| formula | symmetry | functional | unit cell volume (hexagonal axes) [Å³] | number of atoms in the cell |
|---|---|---|---|---|
| rhombohedral W2PtAl3 | No. 166 | HSE06 hybrid DFT | 262.2 | 18 |